DFT results

Y2Ni4ZnAs3 in P-4m2 / r²SCAN / Drude plasma frequency 4.15 eV / root mean square (RMS) electron velocity on the Fermi surface 4.89 ×10⁵ m/s / bulk resistivity × electron mean free path 14.3 ×10⁻¹⁶ Ω m² / minimum plasma frequency 3.68 eV / ω_p,max 4.37 eV / product of resistivity and electron mean free path along the most favourable axis 12.5 ×10⁻¹⁶ Ω m²